Calculated properties

Calculations on a (10-1)-oriented SrMgB2O5 surface (P21/c, No. 14) (a half-occupied layer of Sr termination above Mg, O, O, O, B4O4, O, O, O, Mg and 2 Sr) with DFT-r2SCAN yield a surface energy σ of 1.1 J/m^2. Calculations on a (110)-oriented Nb2Au3 surface (I4/mmm, No. 139) (8.1 Å thick) with DFT-r2SCAN yield a surface energy σ of 1.7 J/m^2. With DFT-r2SCAN, we obtain for a (114)-oriented WMn2B4 surface (Immm, No. 71) a surface energy σ of 2.2 J/m^2. With DFT-r2SCAN, we obtain for the (20-21) surface of C6N16 (P63/m) a surface energy σ of 0.1 J/m^2. Calculations on a (100)-oriented Sc2InN3 surface (Pmmn, No. 59) (9.6 Å thick) with DFT (LDA) (remark: doubtful: it includes the strain energy of another functional's geometry) yield a surface energy σ of 2.5 J/m^2. With DFT-r2SCAN, we obtain for a (101)-oriented Zr4CN surface (Imma, No. 74) a surface energy σ of 1.9 J/m^2. With DFT-r2SCAN, we obtain for a (101)-oriented ordered Hf0.5Zr0.5O2 surface (P-4m2, No. 115) a surface energy σ of 1.3 J/m^2. Calculations on a (100)-oriented K2MgSnTe4 surface (I-42m, No. 121) (12.8 Å thick) with PBEsol+D3(BJ) (remark: doubtful: it includes the strain energy of another functional's geometry) yield a surface energy σ of 0.5 J/m^2. Calculations on the (0001) surface of BiSb3Te6 (R-3m) with r²SCAN+rVV10 yield a surface energy σ of 0.2 J/m^2. With DFT-r2SCAN, we obtain for a (20-21)-oriented SrNiH3 surface (P63/mmc, No. 194) (non-spin-polarized) a surface energy σ of 0.8 J/m^2. Calculations on the (11-20) surface of TmPt2B (P6222) with DFT-r2SCAN yield a surface energy σ of 1.8 J/m^2. With DFT-HSE06, we obtain for the (100) surface of HfNiGe (Pnma) (9.7 Å film) (remark: doubtful: it includes the strain energy of another functional's geometry) a surface energy σ of 2.5 J/m^2. Calculations on a (51-2)-oriented CuHgInTe3 surface (Cm, No. 8) with DFT-r2SCAN yield a surface energy σ of 0.3 J/m^2. Calculations on a (10-11)-oriented Sr6MgZr(BO3)6 surface (R-3, No. 148) with DFT-r2SCAN yield a surface energy σ of 1.0 J/m^2. With DFT-r2SCAN, we obtain for a (310)-oriented HgCdIn4Se8 surface (F-43m, No. 216) a surface energy σ of 0.4 J/m^2. With r²SCAN+rVV10, we obtain for the (10-14) surface of RbNdS2 (R-3m) a surface energy σ of 0.5 J/m^2. Calculations on a (101)-oriented RuIn2 surface (P4/mmm, No. 123) with DFT-r2SCAN yield a surface energy σ of 1.2 J/m^2. With PET-OMat-S (machine-learned potential), we obtain for the (110) surface of V4MoMn5 (P4/mmm) (8.1 Å film) a surface energy σ of 2.8 J/m^2. Calculations on a (230)-oriented ZnIn2SnN4 surface (Pmn21, No. 31) with DFT-r2SCAN yield a surface energy σ of 1.5 J/m^2. Calculations on the (100) surface of RuAl2 (Fddd) (3.5 Å film) with DFT-HSE06 (remark: doubtful: it includes the strain energy of another functional's geometry) yield a surface energy σ of 2.3 J/m^2. With DFT-r2SCAN, we obtain for a (110)-oriented Mg7VO8 surface (Fm-3m, No. 225) (remark: may be polar) a surface energy σ of 2.5 J/m^2. With DFT-r2SCAN, we obtain for a (100)-oriented Sr2CeO4 surface (Pbam, No. 55) (O termination above O and Sr) a surface energy σ of 1.2 J/m^2. Calculations on a (310)-oriented Co7Ni2 surface (Cmcm, No. 63) with DFT-r2SCAN yield a surface energy σ of 2.4 J/m^2. Calculations on a (111)-oriented MnFeTe2 surface (Pmma, No. 51) with r²SCAN+rVV10 (remark: perhaps lowered by a distortion) yield a surface energy σ of 0.4 J/m^2. Calculations on a (201)-oriented MoCr3 surface (Cmcm, No. 63) (non-spin-polarized) with DFT (LDA) yield a surface energy σ of 3.6 J/m^2. Calculations on a (110)-oriented Sc3MgO surface (Pm-3m, No. 221) (a half-occupied layer of Sc termination above ScMgO) with DFT-r2SCAN yield a surface energy σ of 1.5 J/m^2. Calculations on a (10-10)-oriented CrSi2-type HfSn2 surface (a half-occupied layer of Hf termination above 2 Sn) with DFT-r2SCAN yield a surface energy σ of 1.2 J/m^2. Calculations on the (100) surface of La2YWO3N3 (P21) with DFT-r2SCAN yield a surface energy σ of 1.1 J/m^2. Calculations on a (211)-oriented alpha-Nb2C surface (Pnma, No. 62) with r²SCAN+rVV10 yield a surface energy σ of 3.2 J/m^2. With PET-OMat-S (machine-learned potential), we obtain for a (101)-oriented InGa2Sn surface (P4/nmm, No. 129) (4.1 Å thick) a surface energy σ of 0.4 J/m^2. Calculations on a (100)-oriented NaSrBO3 surface (P21/c, No. 14) (O termination above O and NaSrB) with DFT-r2SCAN yield a surface energy σ of 0.7 J/m^2. Calculations on a (001)-oriented CaPd5P2 surface (Immm, No. 71) (a half-occupied layer of CaPd termination above 2 Pd) with DFT-r2SCAN yield a surface energy σ of 1.2 J/m^2.